MoTaW2 in No. 99 by SevenNet-0 (machine-learned potential) -> C11 281.4 GPa, C12 218.3 GPa, C13 190.8 GPa, C33 253.3 GPa, C44 -1.06 GPa
AgCuPt in No. 216 by EAM (force field) -> C11 154.2 GPa, C12 103.1 GPa, C44 -8.73 GPa
InAuPdAg in No. 156 by SevenNet-0 (machine-learned potential) -> C11 73.76 GPa, C12 85.31 GPa, C13 71.15 GPa, C33 155.0 GPa, C44 27.21 GPa
LaAl6 in No. 221 by GGA-PBEsol (remark: doubtful: the cell is unstable against strain in DFT) -> C11 92.22 GPa, C12 12.85 GPa, C44 -20.83 GPa
ScGaN2 in R-3m, on the lattice of ScInN2 by GGA-PBEsol -> C11 258.7 GPa, C12 64.05 GPa, C13 10.06 GPa, C33 294.6 GPa, C44 21.55 GPa
TiWCo6 in P-6m2 by EAM (force field) -> C11 149.2 GPa, C12 274.3 GPa, C13 112.0 GPa, C33 303.9 GPa, C44 41.34 GPa
PbZn2S2Se in No. 119 by GGA-PBEsol (remark: doubtful: the cell is unstable against strain in DFT) -> C11 83.52 GPa, C12 30.19 GPa, C13 51.38 GPa, C33 89.26 GPa, C44 -71.74 GPa
TiCoIr2 in P4mm by GGA-PBEsol (remark: doubtful: the cell is unstable against strain in DFT) -> C11 122.5 GPa, C12 426.9 GPa, C13 208.3 GPa, C33 401.9 GPa, C44 98.53 GPa
RhPtCu2 in No. 123 by GGA-PBEsol (remark: doubtful: the cell is unstable against strain in DFT) -> C11 213.8 GPa, C12 236.7 GPa, C13 210.9 GPa, C33 254.3 GPa, C44 121.6 GPa
Nb3Au5 in No. 229 by PET-OMAD-S (machine-learned potential) (remark: doubtful: the cell is unstable against strain in DFT) -> C11 172.1 GPa, C12 191.7 GPa, C44 73.56 GPa
Sn2Ge in No. 225 by PET-OMAD-S (machine-learned potential) -> C11 52.56 GPa, C12 49.72 GPa, C44 -8.06 GPa
Zr in Fm-3m by PET-OMAD-S (machine-learned potential) -> C11 77.03 GPa, C12 82.63 GPa, C44 31.81 GPa
RbO3F in No. 160 by GGA-PBEsol (remark: doubtful: the cell is unstable against strain in DFT) -> C11 -111.9 GPa, C12 155.4 GPa, C13 4.10 GPa, C33 13.23 GPa, C44 -11.20 GPa
ZrWGe2 in No. 187 by PET-OMat-S (machine-learned potential) (remark: doubtful: the cell is unstable against strain in DFT) -> C11 128.1 GPa, C12 170.7 GPa, C13 112.5 GPa, C33 163.7 GPa, C44 79.85 GPa
calcium disilicide (CaSi2) in No. 139 by GGA-PBEsol (remark: doubtful: the cell is unstable against strain in DFT) -> C11 63.91 GPa, C12 30.19 GPa, C13 -3.02 GPa, C33 189.1 GPa, C44 -34.40 GPa
LaAl2Ga2 in P-3m1 by PET-OMat-S (machine-learned potential) -> C11 103.1 GPa, C12 32.20 GPa, C13 39.47 GPa, C33 93.78 GPa, C44 -66.25 GPa
TaTiC in No. 156 by GGA-PBEsol (remark: doubtful: the cell is unstable against strain in DFT) -> C11 424.5 GPa, C12 104.3 GPa, C13 92.13 GPa, C33 392.6 GPa, C44 -64.27 GPa
Au2In in P63/mmc by PET-OMAD-S (machine-learned potential) -> C11 102.2 GPa, C12 141.7 GPa, C13 81.53 GPa, C33 165.2 GPa, C44 -0.12 GPa
HfSi4C5 in No. 119 by GGA-PBE (remark: doubtful: the cell is unstable against strain in DFT) -> C11 424.0 GPa, C12 27.84 GPa, C13 120.6 GPa, C33 346.1 GPa, C44 -12.94 GPa
fluorite-type lanthanum dihydride in No. 225 by PET-OMAD-S (machine-learned potential) -> C11 47.66 GPa, C12 83.14 GPa, C44 -12.96 GPa
HfSiC2 in R3m by MACE-MPA-0 (machine-learned potential) (remark: doubtful: the cell is unstable against strain in DFT) -> C11 175.8 GPa, C12 139.4 GPa, C13 104.5 GPa, C33 287.8 GPa, C44 -9.86 GPa
Hf6GaSn in P-6m2 by PET-OMat-S (machine-learned potential) -> C11 69.95 GPa, C12 169.5 GPa, C13 79.07 GPa, C33 168.7 GPa, C44 52.27 GPa
ZrTaCu2 in P-6m2 by EAM (force field) (remark: doubtful: it relaxed to a cell whose proportions differ from the given one's by over 8%) -> C11 51.22 GPa, C12 189.9 GPa, C13 60.09 GPa, C33 182.0 GPa, C44 34.32 GPa
SnCu2 in No. 139 by PET-MAD-S 1.6 (machine-learned potential) -> C11 90.02 GPa, C12 92.17 GPa, C13 83.13 GPa, C33 226.0 GPa, C44 47.12 GPa